Calculations on a (0 0 1)-oriented surface of Lu$_2$TiO$_5$ in Ama2 with DFT (r2SCAN) yield a surface energy σ of 0.94 J m⁻². Calculations on a (1 0 0)-oriented surface of YPdSn in Pnma (outermost layer Y, subsurface PdSn) with DFT (r2SCAN) yield a surface energy σ of 1.34 J m⁻².